Calculated properties

Within r2SCAN meta-GGA, natroxalate (Na2C2O4) (at 300 K) is found to have a κL ∥ c (within one 100 nm grain) of 1.4 W m-1 K-1.

Within HSE06+SOC, p-type carriers in SrLiSb (space group Pnma) is found to have a thermopower S with 1e+18 carriers/cm³ at room temperature of 337 μV K⁻¹, a thermopower S with 1e+19 carriers/cm³ at room temperature of 161 μV K⁻¹ and a thermopower S with 1e+20 carriers/cm³ at room temperature of 67 μV K⁻¹.